Computed values

compound & space group & functional & bandgap (r2SCAN, SOC not included) [eV] \\
\hline
ZrN2I4 & P-1 & DFT-r2SCAN & 0.64 \\
ScHfTaO₆ & P4₂nm & DFT-r2SCAN & 3.98 \\
Na2CdTe2 & Ibam & DFT-r2SCAN & 2.03 \\
C₁₃H₁₁ClF₂N₂O₃ & P1̄ & DFT-r2SCAN & 2.86 \\
C18H12O14Y2 & P-1 & DFT-r2SCAN & 3.26 \\
Rb₂InBr₃ & C2/c & DFT-r2SCAN & 3.30 \\
Tl2SnBr6 & I4/m & DFT-r2SCAN & 1.69 \\
Na₂SbO(OH)₅ & P1̄ & DFT-r2SCAN & 4.13 \\
Na₂UN₃ & C2/m & DFT-r2SCAN & 0.38 \\
Li₆Sn₂O₇ & P1̄ & DFT-r2SCAN & 3.58 \\
AcOsH₅ & Cmcm & DFT-r2SCAN & 1.81 \\
RaU2O7 & I41/amd & DFT-r2SCAN & 2.40 \\